formula; symmetry; functional; remark; result
YBiCl6; P4/mmm; PET-MAD-S 1.6 (machine-learned potential); -; "unit cell volume 305.2 Å³; number of atoms in the cell 8"
Zn6SeS2Te3; P31m; Stillinger-Weber (force field); -; "unit cell volume 296.6 Å³; number of formula units Z 1"
VFe; #227; r2SCAN; -; "unit cell volume 196.3 Å³; number of atoms in the cell 16; volume per atom 12.27 Å³"
In4PSb3; #25; PBEsol; -; "unit cell volume 256.8 Å³; number of formula units Z 1"
SnSi3C2Ge2; #35; PET-MAD-S 1.6 (machine-learned potential); doubtful: it relaxed to a cell whose proportions differ from the given one's by over 8%; "unit cell volume 261.6 Å³; number of atoms in the cell 16; volume per atom 16.35 Å³"
In2SnSe4; C2/m; PET-OMAD-S (machine-learned potential); -; "unit cell volume 371.7 Å³; number of atoms in the cell 14; volume per atom 26.55 Å³"
Sc2Zr2Ag; #139; HSE06; -; unit cell volume (Z = 2) 223.6 Å³
TiNbSe4; #65; PBEsol; -; "unit cell volume 267.4 Å³; number of formula units Z 2"